{"formula": "Pt₄RhMo", "sg": "C2/m", "xc": "r²SCAN", "absorption of a small sphere in water (400 to 700 nm) [μm²/μm³]": 7.9, "absorption of a small sphere in water (700 to 1350 nm) [μm²/μm³]": 2.4}
{"formula": "CH₈AsN₃O₄", "sg": "P2₁/c", "xc": "r2SCAN+rVV10", "field gradient Vzz (C) [×10²¹ V/m²]": 2.81, "field gradient's asymmetry (C)": 0.03, "field gradient Vzz (As) [×10²¹ V/m²]": 7.89, "field gradient's asymmetry (As)": 0.93, "quadrupole coupling size (As) [MHz]": 59.3, "highest NQR line (As) [MHz]": 33.7}
{"formula": "Na2C2O4", "sg": "P21/c", "case": "at 300 K", "xc": "r²SCAN", "frequency below which heat is carried (90%) [cm-1]": 145}
{"formula": "Ba2Au4Ga3Al", "sg": "P-4m2", "xc": "r²SCAN", "quadrupole coupling size (Al) [MHz]": 2.96, "highest NQR line (Al) [MHz]": 0.887}
{"formula": "interface between a-Hf₀.₅Zr₀.₅O₁.₇₁N₀.₁₉ and 4H-SiC", "xc": "r2SCAN with hybrid band edges", "remark": "a learned potential made the glass", "hole barrier [eV]": 1.53}
{"formula": "LiNdBe2H8", "sg": "P-3", "xc": "r²SCAN", "volume [Å³ per atom]": 9.4}
{"formula": "Mo₃V₃B₄", "sg": "C2", "case": "niobium dopant on a vanadium site (Nb_V) (6-fold site), 1 of 9 replaced", "xc": "LDA", "density of states within about 0.4 eV of the Fermi level [states/eV per atom]": 0.473}
{"formula": "Ga₃Pd₂Y₃Ge", "sg": "P6̄2m", "xc": "r²SCAN", "plasma frequency [eV]": 3.30, "rms Fermi velocity [×10⁵ m/s]": 5.32, "resistivity times mean free path [×10⁻¹⁶ Ω m²]": 25.3, "lowest plasma frequency [eV]": 2.81, "highest plasma frequency [eV]": 4.10, "resistivity times mean free path along best axis [×10⁻¹⁶ Ω m²]": 18.4}
{"formula": "C₁₁H₁₂OS₂", "sg": "P1̄", "xc": "r2SCAN+rVV10 shifted to the HSE06 gap", "refractive index at 589 nm (nearly perpendicular to the bc plane)": 1.72, "refractive index at 589 nm (at 7° from b)": 1.90, "refractive index at 589 nm (nearly perpendicular to the ab plane)": 2.03}
{"formula": "Hg₂MgSe₃", "sg": "Imm2", "case": "aluminum dopant on a magnesium site (Al_Mg), at the allowed chemical potentials that minimize its formation energy", "xc": "r2SCAN+rVV10 with HSE06 band edges", "formation energy with Fermi level at valence band top (charge +1) [eV]": -0.97, "formation energy with Fermi level at valence band top (charge 0) [eV]": -0.01}
{"formula": "Ir₂CoCr", "sg": "Pmmn", "xc": "r²SCAN", "states at Fermi level with spin-orbit coupling [per eV per atom]": 0.57, "cohesive energy with spin-orbit coupling [eV/atom]": 5.36}
{"formula": "B₃N₂As", "sg": "R32", "xc": "r2SCAN+rVV10", "volume [Å³ per atom]": 13.3}
{"formula": "SnAg₂Sr₂", "sg": "C2/c", "xc": "r²SCAN", "plasma frequency [eV]": 1.58, "rms Fermi velocity [×10⁵ m/s]": 4.13, "resistivity times mean free path [×10⁻¹⁶ Ω m²]": 87.8, "lowest plasma frequency [eV]": 1.23, "highest plasma frequency [eV]": 1.91, "resistivity times mean free path along best axis [×10⁻¹⁶ Ω m²]": 65.1}
{"formula": "Ga₅IrMg", "sg": "P4/mmm", "xc": "r²SCAN", "wavelength (dip in reflectance) [nm]": 690, "reflectance (dip in reflectance) [%]": 60}
{"formula": "FeSbTe", "sg": "P2₁/c", "xc": "GGA-PBEsol", "hole mass (harmonic mean over directions) [m_e]": 0.646}
{"formula": "Ga₂AlInTeSe₃", "sg": "Cm", "xc": "r2SCAN+rVV10", "remark": "doubtful: it includes the strain energy of another functional's geometry", "energy of mixing from InGa3TeSe3 and InAl3TeSe3 in the Cm structure [meV/atom]": -4.439}
{"formula": "ZnPt₂PdSc₄", "sg": "R3̄m", "xc": "r²SCAN", "elastic constant (C11) [GPa]": 187, "elastic constant (C12) [GPa]": 100, "elastic constant (C13) [GPa]": 90.2, "elastic constant (C33) [GPa]": 199, "elastic constant (C44) [GPa]": 29.7, "elastic constant (C14) [GPa]": -14.5}
{"formula": "MgSr", "sg": "Pm3̄m", "xc": "r²SCAN", "permittivity at 633 nm (ε1)": -3.9, "permittivity at 633 nm (ε2)": 12}
{"formula": "SnLaSi", "sg": "Cmcm", "xc": "r²SCAN", "elastic constant (C44) [GPa]": 19.9, "elastic constant (C55) [GPa]": 55.4, "elastic constant (C66) [GPa]": 53.1}
{"formula": "P63mc AlN(11-20) on Pnma Sr2Sn(100)", "xc": "r2SCAN+rVV10 with HSE06 band edges", "valence offset (film less substrate) [eV]": -3.33, "conduction offset (film less substrate) [eV]": 1.78}
{"formula": "BeZnSeTe", "sg": "Pmm2", "case": "neutral Te interstitial, 32-atom cell, from the pure elements", "xc": "HSE", "formation energy [eV]": 2.72}
{"formula": "In₃Mg₂Sr₂", "sg": "Cmcm", "xc": "r²SCAN", "field gradient Vzz (Mg) [×10²¹ V/m²]": -0.56, "field gradient's asymmetry (Mg)": 0.55, "quadrupole coupling size (Mg) [MHz]": 2.69, "highest NQR line (Mg) [MHz]": 0.765}
{"formula": "GdP₅", "sg": "P2₁/m", "xc": "r²SCAN", "bulk over shear modulus": 1.56, "longitudinal sound speed [km/s]": 5.47, "transverse sound speed [km/s]": 3.22, "mean sound speed [km/s]": 3.56, "Debye temperature [K]": 386, "minimum lattice thermal conductivity [W/(m K)]": 0.88}
{"formula": "CaAg2S2", "sg": "I4/mmm", "xc": "GGA-PBEsol", "remark": "doubtful: the cell is unstable against strain in DFT", "elastic constant C11 [GPa]": 77.51, "elastic constant C12 [GPa]": 102.1, "elastic constant C13 [GPa]": 43.52, "elastic constant C33 [GPa]": 132.8, "elastic constant C44 [GPa]": -14.81}